cubic BaSrGa (F-43m) by rSCAN -> unit cell volume (12 atoms) 511.2 Å³
WTeO6 (R-3) by r²SCAN+U -> unit cell volume (hexagonal axes) 291.4 Å³, number of formula units Z 3
Sc2Ta4Sn3C3 (C2/c) by r²SCAN -> unit cell volume 773.8 Å³, number of atoms in the cell 48, volume per atom 16.12 Å³
Ba5Sb4O15 (P-3m1) by r²SCAN+D3(BJ) -> unit cell volume 341.9 Å³, number of formula units Z 1
cubic Ba6Bi2ON (Fm-3m) by r²SCAN+rVV10 -> unit cell volume 1303 Å³, number of formula units Z 4
tetragonal ScNbS4 (I-4) by PBEsol -> unit cell volume 319.7 Å³, number of formula units Z 2, volume per atom 26.64 Å³
tetragonal Heusler FeRh2Sb by PBE -> unit cell volume (Z = 2) 120.8 Å³, volume per atom 15.10 Å³
In2AlGa2P4As (Cm) by PBEsol -> unit cell volume 452.3 Å³, number of atoms in the cell 20, volume per atom 22.62 Å³
cubic Laves phase ZrNi2 by PBE -> unit cell volume (24 atoms) 337.6 Å³
trigonal SiO2 (P3121) by r²SCAN+rVV10 -> unit cell volume 110.3 Å³, number of formula units Z 3
monoclinic In2Ge2S7 (C2/m) by HSE06 (remark: doubtful: it relaxed to a cell whose proportions differ from the given one's by over 8%) -> unit cell volume (22 atoms) 540.9 Å³
NH4Na2Tl3Be2InAlF14 (P1) by r²SCAN+rVV10 -> unit cell volume 359.5 Å³, number of formula units Z 1